monoclinic Zn2K2STe2 in C2/m, no. 12; TASK; calculated band gap: 2.64 eV
La3In2 in Immm, -3.6% biaxial strain in the (010) plane, other dimensions held; PBEsol; calculated band gap: 0.00 eV
orthorhombic CuAuSb2 in Amm2, no. 38; HISS+SOC; calculated band gap: 0.00 eV
triclinic GaInZnSe2STe in P1, no. 1; TASK; calculated band gap: 2.36 eV
simple hexagonal Si; SOGGA; calculated band gap: 0.00 eV [experiment: Si (adamantine, Fd-3m): band gap = 1.12 eV (300 K)]
Zn4Si3GeO12 in P-1, at 5 GPa; HSE06; calculated band gap: 5.54 eV
tetragonal MnH2 in I4/mmm, no. 139; MS-B86bl (remark: not the ground state); calculated band gap: 0.00 eV
ScInTeS5 in P1, on the lattice of InGaTeS5; HSE06; calculated band gap: 2.29 eV
stannite Cu2CdGeSe4 in I-42m; mBJ; calculated band gap: 0.55 eV [experiment: band gap = 1.29 eV (α, stannite type)]
monoclinic RuTe8Cl2 in C2/c, no. 15; HSE06; calculated band gap: 0.71 eV
ε-Bi2O3, (001) plane strained biaxially by -2.4%; HSE06; calculated band gap: 3.13 eV [experiment: unstrained Bi2O3 (α, monoclinic, P21/c): band gap = 2.85 eV]
orthorhombic ordered Pb2MgGeSe0.5S3.5 in Fmm2, no. 42; HSE06; calculated band gap: 0.63 eV
tetragonal AuBiOTe in P4/nmm, no. 129; HSE06; calculated band gap: 0.52 eV
rhombohedral Ag2CuPCl6 in R3, no. 146; BLYP+D3; calculated band gap: 1.60 eV
tetragonal ordered Na0.5Li1.5Se in P-4m2, no. 115, keeping the NaLi3S2 lattice; HSE06; calculated band gap: 3.92 eV
hexagonal ZnRbP in P63/mmc, no. 194, (11-20) surface, film thickness 4.1 Å; HISS; calculated band gap: 2.01 eV